Within r²SCAN, the (0001) surface of Ba3CaNb2O9 (P-3m1) (ending in half a plane of Ca over Ba, from the bulk band edges) is found to have a surface electron affinity χ of -0.19 eV. a (10-116)-oriented rhombohedral ordered ZnSe0.75S0.25 surface (R3m, #160) (terminated by Zn4Se3S over Zn4Se3S, from the bulk band edges) was studied in r²SCAN, where its surface electron affinity χ equals 4.03 eV. A (10-1) slab of monoclinic silver thiocyanate (AgSCN) (C2/c, #15) (terminated by S over C, from the bulk band edges) was studied in r²SCAN, where its surface electron affinity χ equals 3.24 eV. a (010)-oriented triclinic K4 Mg1 O12 W3 surface (P-1, #2) (terminated by O over K, from the bulk band edges) was studied in r²SCAN, where its surface electron affinity χ equals 0.80 eV. Within HSE06, a (101)-oriented tetragonal As2 O1 Sr4 surface (I4/mmm, #139) (terminated by a half-occupied layer of SrO over Sr, from the bulk band edges) is found to have a surface electron affinity χ of 0.85 eV. a (101)-oriented tetragonal Cu2 O2 S2 Sr2 Zn1 surface (I4/mmm, #139) (terminated by ZnO over S, from the bulk band edges) was studied in r²SCAN, where its surface electron affinity χ equals 3.09 eV. The (10-1) surface of Sr3Cu3(PO4)4 (C2/c) (ending in SrO over O, P, O, O, Cu, O, PO, O, O, SrCu, O, O, PO, O, Cu, O, O, P, O, SrO, SrO, O, P, O, O, Cu, O and O, from the bulk band edges) was studied in HSE06, where its surface electron affinity χ equals 2.48 eV. Within HSE06, a (101)-oriented Co2Si-type distrontium germanide surface (terminated by SrGe over Sr, from the bulk band edges) is found to have a surface electron affinity χ of 2.20 eV. Within r²SCAN, the (110) surface of RuOsTe4 (P2/m) (12.8 Å film) is found to have a surface electron affinity χ of 4.15 eV. Within HSE06, the (010) surface of BiS2 (C2/m) (ending in BiS2 over BiS2, from the bulk band edges) is found to have a surface electron affinity χ of 3.86 eV. Within r²SCAN+U, a (010) slab of orthorhombic nickel orthovanadate (Ni3V2O8) (Cmce, #64) (terminated by a half-occupied layer of O over NiVO2, from the bulk band edges) is found to have a surface electron affinity χ of 5.20 eV. Within r²SCAN, the (100) surface of 3C-SiC (F-43m) (ending in C over Si, from the bulk band edges) is found to have a surface electron affinity χ of 4.13 eV. When SiC (3C, F-43m) is measured, the surface electron affinity is 4 eV. The (001) surface of Mg2Co3O8 (P-1) (ending in Mg over 4 O, from the bulk band edges) was studied in r²SCAN+U, where its surface electron affinity χ equals 5.40 eV. The (10-10) surface of BaCaCr2O8 (P-3m1) (ending in O (out of CrO2) over CrO (out of CrO2) and 2 O, from the bulk band edges) was studied in r²SCAN, where its surface electron affinity χ equals 5.69 eV. a (110)-oriented tetragonal ordered SrTe0.2Se0.8 surface (I4/m, #87) (terminated by SrTe over SrSe, from the bulk band edges) was studied in HSE06, where its surface electron affinity χ equals 2.62 eV. Within HSE06, a (110)-oriented tetragonal Ga2 Sn1 Te1 surface (I-42d, #122) (terminated by a half-occupied layer of Ga2 Sn1 Te1 over Ga2 Sn1 Te1 and Ga2 Sn1 Te1, from the bulk band edges) is found to have a surface electron affinity χ of 4.07 eV. A two-dimensional (2D) nanosheet of orthorhombic In1 Sb1 Te3 (Pnma, #62) (1 monolayer) was studied in HSE06+D3(BJ), where its surface electron affinity χ equals 3.98 eV. Within HSE06, a (011)-oriented orthorhombic Cu1 Gd2 Rb1 Se4 surface (Cmcm, #63) (terminated by Se over Rb and Gd, from the bulk band edges) is found to have a surface electron affinity χ of 2.75 eV. Within r²SCAN, the (100) surface of type-II clathrate Ge (Fd-3m) (ending in 2 Ge over 4 Ge, from the bulk band edges) is found to have a surface electron affinity χ of 4.44 eV. Experimentally, Ge (diamond, Fd-3m) has a surface electron affinity of 4 eV (300 K). A Hg atom occupying a Cd lattice site (Hg(Cd)) in a sheet of cadmium iodide (CdI2) (substituted fraction x = 1/12) was studied in HSE03, where its electron affinity χ equals 4.26 eV. a (001)-oriented scheelite-type yttrium orthovanadate surface (I4_1/a, #88) (terminated by 2 O over YV, from the bulk band edges) was studied in r²SCAN, where its surface electron affinity χ equals 4.39 eV. Within HSE06, a (010)-oriented orthorhombic ordered Hg0.5Cd0.5Se surface (Pmn2_1, #31) (terminated by CdSe over CdSe, from the bulk band edges) is found to have a surface electron affinity χ of 5.41 eV. Within r²SCAN, a (011)-oriented orthorhombic Ba1 O7 Sr1 Ta2 surface (Immm, #71) (terminated by a half-occupied layer of Sr over 2 O, from the bulk band edges) is found to have a surface electron affinity χ of 3.30 eV. A two-dimensional (2D) nanosheet of orthorhombic H3 Na1 O2 (Pbca, #61) (1 monolayer) was studied in MS1, where its surface electron affinity χ equals 1.01 eV. Within r²SCAN+D3(BJ)-ATM, a (001)-oriented orthorhombic Mg1 N2 Zr1 surface (Pnma, #62) (slab thickness = 11.1 Å) is found to have a surface electron affinity χ of 1.75 eV. Within HSE06, a (110)-oriented orthorhombic O8 Se2 V1 Y1 surface (Aem2, #39) (terminated by O over O and O, from the bulk band edges) is found to have a surface electron affinity χ of 5.26 eV. Within r²SCAN, a (001)-oriented tetragonal ordered Mg0.5Cd0.5SiP2 surface (I-4, #82) (terminated by a half-occupied layer of P over CdSi, from the bulk band edges) is found to have a surface electron affinity χ of 4.27 eV. a (10-11)-oriented trigonal O6 Ra1 Sb2 surface (P-31m, #162) (slab thickness = 11.0 Å) was studied in HSE06, where its surface electron affinity χ equals 3.64 eV. a (10-10)-oriented trigonal ordered Mg0.2Zn0.8S surface (P3m1, #156) (terminated by Mg2Zn3S5 over Zn5S5, from the bulk band edges) was studied in r²SCAN, where its surface electron affinity χ equals 3.26 eV. The (101) surface of In2GeTe (I-42d) (ending in half a plane of In over Te, from the bulk band edges) was studied in HSE06, where its surface electron affinity χ equals 4.37 eV. Within r²SCAN, a (100)-oriented cubic O8 Sr6 Zr1 surface (Fm-3m, #225) (terminated by Sr2ZrO4 over O, from the bulk band edges) is found to have a surface electron affinity χ of 0.27 eV. a (101)-oriented orthorhombic Mg2 O1 S1 surface (Pmmn, #59) (terminated by S over MgO, from the bulk band edges) was studied in r²SCAN, where its surface electron affinity χ equals 2.32 eV.